At the LDA level, Na3LiC4N4 (space group Pm) (remark: doubtful: it includes the strain energy of another functional's geometry) shows an energy of mixing from LiCN and NaCN in the Pnma structure of 5.038 meV/atom.